Simulation summary

At the DFT-HSE06 level, substitutional As on the Ge site in O-Ge glass (33.3 at.% Ge, balance O) (remark: this method missed its lab check; a learned potential made the glass; often inside a band) shows a standard deviation of the site distribution of vertical levels for the 0 to -1 transition, referenced to the valence band top of 0.63 eV.
According to DFT-HSE06, substitutional Y on the Sc site in O-Sc glass (40 at.% Sc, balance O) (remark: this method missed its lab check; a learned potential made the glass; only 3 of 6 sites gave a value) has a standard deviation of the site distribution of vertical levels for the +1 to 0 transition, referenced to the valence band top of 0.59 eV.